Simulation summary

Pd5SnP (space group P4/mmm) by DFT-r2SCAN → critical temperature for superconductivity with Coulomb parameter μ* = 0.10 0.28 K, critical temperature for superconductivity with Coulomb parameter μ* = 0.16 0.00 K
SrPtIn$_6$ (space group P4/mmm) by DFT-r2SCAN → critical temperature for superconductivity with Coulomb parameter μ* = 0.10 0.29 K, critical temperature for superconductivity with Coulomb parameter μ* = 0.16 0.00 K
InSb$_2$Te$_4$ (space group R-3m) by DFT-r2SCAN → critical temperature for superconductivity with Coulomb parameter μ* = 0.10 7.4 K, critical temperature for superconductivity with Coulomb parameter μ* = 0.16 5.5 K
Hf4GaGe (space group I422) by DFT-r2SCAN → critical temperature for superconductivity with Coulomb parameter μ* = 0.10 0.21 K, critical temperature for superconductivity with Coulomb parameter μ* = 0.16 0.00 K
Mg3Pt2Au (space group P4/mmm) by PBEsol with spin–orbit coupling → critical temperature for superconductivity with Coulomb parameter μ* = 0.10 0.00 K, critical temperature for superconductivity with Coulomb parameter μ* = 0.16 0.00 K
Mo$_5$Si$_3$ (space group P6$_3$/mcm) by DFT-r2SCAN → critical temperature for superconductivity with Coulomb parameter μ* = 0.10 6.0 K, critical temperature for superconductivity with Coulomb parameter μ* = 0.16 2.8 K
TaGa$_2$Al (space group I-4m2) by DFT-r2SCAN → critical temperature for superconductivity with Coulomb parameter μ* = 0.10 0.00 K, critical temperature for superconductivity with Coulomb parameter μ* = 0.16 0.00 K
pyrite-type AuSb$_2$ by DFT-r2SCAN → critical temperature for superconductivity with Coulomb parameter μ* = 0.10 0.31 K, critical temperature for superconductivity with Coulomb parameter μ* = 0.16 0.00 K